Simulation summary

formula  space group  theory  result
Ba2ZnBi2  Ibam, no. 72  GGA-PBE  conventional cell volume (Z = 4) 772.5 Å³; volume per atom 38.63 Å³
YMg16Al12  R3m, no. 160  r²SCAN  cell volume (hexagonal axes, Z = 3) 1734 Å³
ZrPb  Cmcm, no. 63  PET-OMat-S (machine-learned potential)  unit cell volume 200.5 Å³; number of atoms in the cell 8; volume per atom 25.06 Å³
PbAs2O6  P-31m, no. 162  HSEsol  volume of the conventional unit cell (9 atoms) 111.4 Å³
Y3ZrO  Pm-3m  DFT-LDA  volume of the conventional unit cell (5 atoms) 105.5 Å³
NaCl-type ScBi  -  r2SCAN+rVV10  unit-cell volume 214.2 Å³; number of atoms in the cell 8; volume per atom 26.77 Å³
RhPt5  Cmmm, no. 65  HSEsol  conventional cell volume (Z = 2) 174.3 Å³
Co5Fe4Ge3O16  P-4m2, no. 115  r²SCAN  volume of the conventional unit cell (28 atoms) 290.4 Å³
CaPtSiN  P4/nmm, no. 129  HSE  cell volume V 127.1 Å³; number of atoms in the cell 8
ZnLa4HgSe8  I-4, no. 82  PET-MAD-S 1.6 (machine-learned potential)  volume of the conventional unit cell 901.0 Å³; number of atoms in the cell 28
TiSiTa2C4  P2/m, no. 10  vdW-DF2  cell volume 87.88 Å³; number of formula units Z 1; volume per atom 10.98 Å³
C16H28N2O16S2  P-1  r2SCAN+rVV10  volume of the unit cell (Z = 1) 567.0 Å³; volume per atom 8.860 Å³
V  Im-3m  r²SCAN  cell volume (2 atoms) 26.55 Å³
CsCl-type CoFe  -  GGA-PBE  volume of the unit cell (Z = 1) 22.92 Å³
MgTe  F-43m, no. 216  r²SCAN  unit cell volume (8 atoms) 270.0 Å³; volume per atom 33.75 Å³
Dy2IrRu3Si4  C222  MACE-MPA-0 (machine-learned potential)  conventional cell volume (Z = 2) 335.5 Å³; volume per atom 16.78 Å³
Ag2Al6AsP3S4  Pmc21, no. 26  r²SCAN  cell volume (Z = 2) 679.7 Å³
CaMgLuWO6  Cm, no. 8  SevenNet-0 (machine-learned potential)  unit cell volume (20 atoms) 251.6 Å³; volume per atom 12.58 Å³
Cr3Sn2Se8  C2/m, no. 12  r²SCAN  unit cell volume 615.4 Å³; number of formula units Z 2
CsNaF2  P4/mmm, no. 123  PET-OMat-S (machine-learned potential)  cell volume V 91.59 Å³; number of formula units Z 1; volume per atom 22.90 Å³
PdHfF6  P-31c  r²SCAN  volume of the conventional unit cell (Z = 2) 230.9 Å³; volume per atom 14.43 Å³
TlPtAsO6  P312, no. 149  MACE-MPA-0 (machine-learned potential)  cell volume V 111.8 Å³; number of formula units Z 1
InBiS2  R-3m, no. 166  PET-OMat-S (machine-learned potential)  unit cell volume (hexagonal axes) 322.0 Å³; number of atoms in the cell 12; volume per atom 26.83 Å³
C5NCl5  Pc, no. 7  r2SCAN+rVV10  unit cell volume (22 atoms) 393.6 Å³